Computed values

crystal  space group  functional  total magnetic moment [μB per formula unit]
Ni3Sb  I4/mmm  r²SCAN  0.01
SnHgTl2S4  I-42m  r²SCAN  0.00